Calculated properties

At the r2SCAN meta-GGA level, non-crystalline Ti0.86Si0.14O2 (remark: a learned potential made the glass) shows a static relative permittivity of 24.7. According to r2SCAN meta-GGA, non-crystalline Zn0.76Sn0.24O1.24 (remark: a learned potential made the glass) has a static relative permittivity of 14.321. According to r2SCAN meta-GGA, non-crystalline SiSrCaOxNy (Si:Sr:Ca = 54:25:21, O:N = 89:11) (remark: a learned potential made the glass) has a static relative permittivity of 9.42. At the r2SCAN meta-GGA level, non-crystalline Al0.63Hf0.37O1.685 (remark: a learned potential made the glass) shows a static relative permittivity of 11.501. At the r2SCAN meta-GGA level, non-crystalline Hf0.48Zr0.29La0.23O1.885 (remark: a learned potential made the glass) shows a static relative permittivity of 21.074. According to r2SCAN meta-GGA, non-crystalline Ge0.4Se0.39S0.21 (remark: a learned potential made the glass) has a static relative permittivity of 12.749. According to r2SCAN meta-GGA, amorphous Si50B31Ti19 oxide (remark: a learned potential made the glass) has a static relative permittivity of 4.877. According to r2SCAN meta-GGA, non-crystalline Ga0.27Si0.19Sb0.08Te0.46 (remark: a learned potential made the glass) has a static relative permittivity of 16.519. At the r2SCAN meta-GGA level, amorphous Al29Si27B23Ca21 oxide (remark: a learned potential made the glass) shows a static relative permittivity of 6.729. According to r2SCAN meta-GGA, non-crystalline HfAlOxNy (Hf:Al = 90:10, O:N = 50:50) (remark: a learned potential made the glass) has a static relative permittivity of 24.3. At the r2SCAN meta-GGA level, amorphous In85Si15 oxide (remark: a learned potential made the glass) shows a static relative permittivity of 13.698. At the r2SCAN meta-GGA level, non-crystalline HfO2 (remark: a learned potential made the glass) shows a static relative permittivity of 20.1.